Compound & Space group & Theory & Result \\
\hline
LuAlSi2O7 & C2 & GGA-PBEsol & conventional cell volume 237.6 Å³; number of atoms in the cell 22 \\
α-F$_{2}$HK & - & PET-MAD-S 1.6 (machine-learned potential) & conventional cell volume (16 atoms) 212.3 Å³ \\
Br & I4/mmm & vdW-DF2 & conventional cell volume (2 atoms) 65.12 Å³ \\
PdSe & P6$_{3}$/mmc & vdW-DF3-opt2 & conventional cell volume (Z = 2) 73.70 Å³ \\
As$_{3}$In$_{4}$N & Pmm2 & r²SCAN & conventional cell volume 197.1 Å³; number of formula units Z 1; volume per atom 24.64 Å³ \\
BGeLiO$_{4}$ & I-4 & GGA-PBE & conventional cell volume (Z = 2) 144.8 Å³ \\
GaLuNb$_{2}$O$_{8}$ & Cm & SevenNet-l3i5 (machine-learned potential) & conventional cell volume 338.9 Å³; number of formula units Z 2 \\
Al$_{2}$O$_{8}$TaV & I-4 & LDA+U & conventional cell volume (Z = 2) 219.8 Å³ \\
BeClF & P212121 & r²SCAN & conventional cell volume (12 atoms) 197.8 Å³ \\
InLaMgO$_{4}$ & I4mm & SevenNet-0 (machine-learned potential) & conventional cell volume 182.5 Å³; number of formula units Z 2 \\
CsCl-type AuMg & - & DFT-LDA & conventional cell volume (2 atoms) 33.79 Å³; volume per atom 16.89 Å³ \\
B$_{2}$GeMgN$_{4}$ & I-42m & PET-OMat-S (machine-learned potential) & conventional cell volume (Z = 2) 138.4 Å³ \\